First-principles data

When cubic Ra<sub>2</sub>LaMoO<sub>6</sub> [Fm-3m, No. 225] is calculated with PET-MAD-S 1.6 (machine-learned potential), the conventional cell volume is 657.5 Å³ and the number of formula units Z is 4.

When Na2S3 [Pnma] is calculated with r2SCAN+rVV10, the conventional cell volume (Z = 4) is 420.6 Å³.

We ran DFT-PBEsol on hexagonal KZnP [P6<sub>3</sub>/mmc, No. 194] and found that its conventional cell volume is 141.0 Å³, its number of atoms in the cell is 6 and its volume per atom is 23.50 Å³.

When Zr3C2P [P63/mmc] is calculated with N12, the conventional cell volume is 169.7 Å³ and the number of formula units Z is 2.

We ran SevenNet-l3i5 (machine-learned potential) on tetragonal Y<sub>4</sub>ScSb<sub>5</sub> [I4/m, No. 87] and found that its conventional cell volume is 580.9 Å³, its number of atoms in the cell is 20 and its volume per atom is 29.05 Å³.

When rhombohedral InSe [R-3m, No. 166] is calculated with MACE-MPA-0+D3(BJ) (machine-learned potential), the conventional cell volume (hexagonal axes) is 364.2 Å³ and the number of formula units Z is 6.

We ran DFT (r2SCAN) on monoclinic NaBa<sub>2</sub>Ca<sub>2</sub>B<sub>3</sub>N<sub>6</sub> [C2/m, No. 12] and found that its conventional cell volume (28 atoms) is 434.8 Å³ and its volume per atom is 15.53 Å³.

When triclinic Sn<sub>4</sub>Si<sub>3</sub>GeSe<sub>12</sub> [P1, No. 1] is calculated with rVV10, the conventional cell volume (20 atoms) is 562.7 Å³.

We ran DFT (r2SCAN) on Na2Ni2O4I [C2/m] and found that its conventional cell volume is 532.4 Å³ and its number of formula units Z is 4.

We ran rev-vdW-DF2 on cubic Pd<sub>3</sub>Al<sub>2</sub>S<sub>6</sub> [Im-3m, No. 229] and found that its conventional cell volume is 919.2 Å³ and its number of atoms in the cell is 44.

We ran DFT-PBEsol on NaMgCuF6 [P312] and found that its conventional cell volume is 113.0 Å³ and its number of formula units Z is 1.

We ran DFT-PBEsol on orthorhombic Sn<sub>5</sub>Ge<sub>11</sub> [Pmm2, No. 25] and found that its conventional cell volume is 422.2 Å³ and its number of formula units Z is 1.

We ran DFT-PBEsol on rhombohedral FeF3 [R-3c] and found that its conventional cell volume (hexagonal axes, Z = 6) is 311.2 Å³.

We ran DFT (LDA) on tetragonal WCu<sub>2</sub>Ni [I4/mmm, No. 139] and found that its conventional cell volume is 94.56 Å³ and its number of atoms in the cell is 8.

We ran DFT-PBEsol on Sr2Au3Pb [R-3m] and found that its conventional cell volume (hexagonal axes, Z = 3) is 434.4 Å³.

We ran r2SCAN+D3(BJ)-ATM on monoclinic KHCl<sub>2</sub> [C2/c, No. 15] and found that its conventional cell volume is 414.9 Å³, its number of formula units Z is 4 and its volume per atom is 25.93 Å³.